According to GGA-PBEsol, SrCaAlSi2 (Pnma) has a conventional cell volume (Z = 4) of 447.8 Å³ and a volume per atom of 22.39 Å³. According to GGA-PBEsol, SrCaCl4 (Cmmm) has a conventional cell volume of 362.4 Å³ and a number of formula units Z of 2. At the r²SCAN level, PtGa2GeS4 (P1) shows a cell volume V (Z = 1) of 154.6 Å³. According to r²SCAN, Tm4PdTl (F-43m) has a unit cell volume of 2463 Å³, a number of formula units Z of 16 and a volume per atom of 25.66 Å³. According to GGA-PBEsol, PdSeS (P212121) has a cell volume V (12 atoms) of 238.0 Å³ and a volume per atom of 19.83 Å³. According to r²SCAN, CaZrAs2 (R3m) has a cell volume (hexagonal axes) of 282.2 Å³, a number of atoms in the cell of 12 and a volume per atom of 23.52 Å³. At the r²SCAN level, TaTcIrGa (P42/mmc) shows a conventional cell volume of 119.8 Å³ and a number of atoms in the cell of 8. According to MS2, ScSH (P-6m2) has a volume of the unit cell (Z = 1) of 37.28 Å³ and a volume per atom of 12.43 Å³. According to HSE, antiperovskite tetramanganese nitride (Pm-3m) has a conventional cell volume of 67.99 Å³ and a number of formula units Z of 1. According to HSE, ScAsO3 (R3m) has a conventional cell volume (hexagonal axes) of 218.2 Å³ and a number of atoms in the cell of 15. At the r²SCAN level, CaCo3Cu5 (P6/mmm) shows a cell volume of 250.4 Å³, a number of formula units Z of 2 and a volume per atom of 13.91 Å³. At the LDA level, MgZr2Ge (P4/mmm) shows a cell volume V (Z = 1) of 74.20 Å³ and a volume per atom of 18.55 Å³.